Calculated properties

r2SCAN+U predicts that the ilmenite-type MnSnO3 (0001) surface (R-3, No. 148) has a surface energy of 0.75 J/m².
r2SCAN meta-GGA predicts that fergusonite PrNbO4 has a field gradient Vzz (Nb) of -10.1 ×10²¹ V/m², a field gradient's asymmetry (Nb) of 0.40, a quadrupole coupling size (Nb) of 78.2 MHz and a highest NQR line (Nb) of 12.9 MHz.